FeMnKCl₆ (space group P312, #149) by r²SCAN+U+rVV10 => average volume of potassium atoms by Bader partitioning 21.6 Å3, average volume of manganese atoms by Bader partitioning 11.2 Å3, average volume of iron atoms by Bader partitioning 9.2 Å3, average volume of chlorine atoms by Bader partitioning 31.8 Å3
Cd₂Ba₂AsSbF₂ (space group P4mm, #99) by DFT (PBEsol) => lowest zone-centre optic mode frequency (negative when imaginary) 57.55 1/cm
film of PbSe(100) on CuGaO₂(01-12) by r²SCAN+rVV10 with HSE06 band edges => hole barrier from PbSe into CuGaO₂ 1.03 eV, electron barrier from CuGaO₂ into PbSe -1.10 eV
ZrTiN2 (space group P4/mmm) by r2SCAN meta-GGA => magnetic moment 0.00 μB/atom
Ca₃Li₅RbB₂₁F₆ (space group P4/mmm, #123) by HSE06 hybrid DFT => calculated band-gap energy 0.41 eV
Ni5RhSe8 (space group F-43m) by r2SCAN meta-GGA (remark: metallic, and in good metals electrons carry most of the heat) => B/G ratio 2.77, vl 4.59 km s⁻¹, transverse sound velocity 2.27 km s⁻¹, average sound velocity 2.54 km s⁻¹, Debye temp. 290 K, amorphous limit of the lattice thermal conductivity 0.74 W/mK
Sc₃S₄ (space group Cmmm, #65) by r2SCAN meta-GGA => atomic volume 19.9 Å³ per atom
In4NP2As (space group R3m), at 6 GPa by r2SCAN meta-GGA => lowest zone-centre optic mode frequency (negative when imaginary) 30.87 1/cm